Computed values

| Crystal | Space group | Method | Remark | Result |
|---|---|---|---|---|
| TbFe(CN)6·4H2O | Cmcm, No. 63 | r2SCAN+rVV10 | 4f levels left out | energy above the hull (EAH) 261 meV per atom; ρ_calc 2.38 g/cm3; net non-4f magnetic moment 0.00 μB per formula unit |
| TcNaCl4 | P-1, No. 2 | r2SCAN+rVV10 | - | energy above the hull (EAH) 45 meV per atom; cohesive energy of the solid 3.53 eV/atom; ρ_calc 3.11 g/cm3 |
| Ni4MgYb | F-43m, No. 216 | r2SCAN | - | energy above the hull (EAH) 0.0 meV per atom; cohesive energy of the solid 3.99 eV/atom; ρ_calc 8.71 g/cm3; spin-orbit-corrected formation energy per atom -0.287 eV/atom |
| FrRb(O2)2 | C2/m | r2SCAN | - | energy above the hull (EAH) 4 meV per atom; ρ_calc 4.61 g/cm3; spin-orbit-corrected formation energy per atom -0.909 eV/atom |
| KTlPdBr4 | Pmmm | r2SCAN+rVV10 | - | energy above the hull (EAH) 7 meV per atom; cohesive energy of the solid 2.97 eV/atom; ρ_calc 4.81 g/cm3; spin-orbit-corrected formation energy per atom -0.988 eV/atom |
| ZnAg2Ba2O2Se2 | I4/mmm, No. 139 | r2SCAN | - | energy above the hull (EAH) 42 meV per atom; cohesive energy of the solid 4.04 eV/atom; ρ_calc 6.84 g/cm3 |
| GaAcSrS4 | P21/m, No. 11 | r2SCAN+rVV10 | - | energy above the hull (EAH) 38 meV per atom; cohesive energy of the solid 4.95 eV/atom; ρ_calc 4.83 g/cm3; spin-orbit-corrected formation energy per atom -1.934 eV/atom |
| TlRb2CsCl4 | P2/m, No. 10 | r2SCAN+rVV10 | - | energy above the hull (EAH) 31 meV per atom; cohesive energy of the solid 3.25 eV/atom; ρ_calc 3.76 g/cm3; spin-orbit-corrected formation energy per atom -1.976 eV/atom |